HfZrCoP in Pm by MACE-MPA-0 (machine-learned potential) → volume of the conventional unit cell (8 atoms) 130.3 Å³
TiAuIn2 in P4/mmm by DFT-r2SCAN → volume of the conventional unit cell 76.54 Å³, number of atoms in the cell 4, volume per atom 19.13 Å³
GeSiO<sub>4</sub> in No. 150 by rigid-ion Morse (force field) → volume of the conventional unit cell 218.1 Å³, number of formula units Z 2
Ba2SbGeAs in P21/m by DFT-PBEsol → volume of the conventional unit cell 327.3 Å³, number of atoms in the cell 10
Rb<sub>2</sub>CoMn<sub>2</sub>S<sub>4</sub> in No. 21 by DFT-r2SCAN → volume of the conventional unit cell 425.7 Å³, number of atoms in the cell 18
ScP in No. 187 by DFT-r2SCAN → volume of the conventional unit cell (Z = 1) 39.14 Å³
Fe<sub>6</sub>Cr<sub>2</sub>MoMn<sub>3</sub> in No. 71 by DFT-r2SCAN (remark: doubtful) → volume of the conventional unit cell 298.3 Å³, number of atoms in the cell 24, volume per atom 12.43 Å³
SrCuSeF in No. 129 by DFT (LDA) → volume of the conventional unit cell 134.7 Å³, number of atoms in the cell 8
Pb<sub>2</sub>PH in No. 156 by DFT-PBE → volume of the conventional unit cell (4 atoms) 100.3 Å³, volume per atom 25.08 Å³
rocksalt TmAs in No. 225 by r²SCAN+D4 → volume of the conventional unit cell (Z = 4) 185.2 Å³
CaCrH<sub>6</sub> in No. 148 by r²SCAN+rVV10 → volume of the conventional unit cell (hexagonal axes, Z = 3) 199.7 Å³, volume per atom 8.322 Å³
BeZn<sub>2</sub>SSe<sub>2</sub> in No. 156 by SevenNet-0 (machine-learned potential) → volume of the conventional unit cell 123.4 Å³, number of formula units Z 1, volume per atom 20.56 Å³
MgTe<sub>2</sub>O<sub>5</sub> in No. 60 by r²SCANh → volume of the conventional unit cell 463.7 Å³, number of atoms in the cell 32, volume per atom 14.49 Å³
LaZn2AlSi in Imm2 by r²SCAN+rVV10 → volume of the conventional unit cell (10 atoms) 188.6 Å³
EuZnIn in Pnma by DFT-r2SCAN → volume of the conventional unit cell 298.8 Å³, number of atoms in the cell 12
Gd<sub>2</sub>Sb in No. 139 by r²SCAN+rVV10 → volume of the conventional unit cell 345.2 Å³, number of formula units Z 4
MgCe2Cu2 in P4/mbm by DFT-PBEsol → volume of the conventional unit cell (Z = 2) 213.8 Å³
Rb<sub>4</sub>AuI<sub>2</sub>Cl in No. 65 by PET-OMat-S (machine-learned potential) → volume of the conventional unit cell (16 atoms) 762.6 Å³
Ba<sub>3</sub>In<sub>2</sub>P<sub>4</sub> in No. 15 by HSEsol → volume of the conventional unit cell (36 atoms) 1054 Å³
Mg<sub>4</sub>TiSiO<sub>8</sub> in No. 216 by rigid-ion Morse (force field) → volume of the conventional unit cell (Z = 4) 576.0 Å³
ordered PdAl<sub>0.5</sub>Ga<sub>0.5</sub> in No. 123 by DFT-PBEsol → volume of the conventional unit cell (4 atoms) 56.68 Å³
Mg<sub>5</sub>In in No. 38 by DFT-r2SCAN → volume of the conventional unit cell 269.7 Å³, number of formula units Z 2
Ca<sub>2</sub>MnN<sub>3</sub> in No. 64 by DFT-r2SCAN → volume of the conventional unit cell (48 atoms) 647.5 Å³
PoSe<sub>3</sub> in No. 11 by optB86b-vdW → volume of the conventional unit cell 227.0 Å³, number of atoms in the cell 8
Sn in No. 12 by DFT-PBEsol → volume of the conventional unit cell 581.3 Å³, number of atoms in the cell 16, volume per atom 36.33 Å³
In<sub>2</sub>Ga<sub>3</sub>As<sub>4</sub>Sb in No. 119 by DFT-r2SCAN → volume of the conventional unit cell 523.1 Å³, number of formula units Z 2, volume per atom 26.15 Å³
HfNi<sub>4</sub>As<sub>4</sub> in No. 187 by r²SCAN+rVV10 → volume of the conventional unit cell (72 atoms) 1057 Å³, volume per atom 14.68 Å³
HfZnSi<sub>2</sub> in No. 25 by DFT-r2SCAN → volume of the conventional unit cell (Z = 2) 128.1 Å³
Ho1 Ni10 Si2 in P4/nmm, #129 by DFT-r2SCAN → volume of the conventional unit cell (Z = 2) 302.4 Å³, volume per atom 11.63 Å³
Mn2GeO4 in Pnma by DFT-r2SCAN → volume of the conventional unit cell 338.2 Å³, number of formula units Z 4
CdGePSb in No. 160 by DFT-r2SCAN → volume of the conventional unit cell (hexagonal axes, 12 atoms) 328.3 Å³
SnPb<sub>3</sub>CGe<sub>3</sub> in No. 156 by DFT-r2SCAN → volume of the conventional unit cell (8 atoms) 220.3 Å³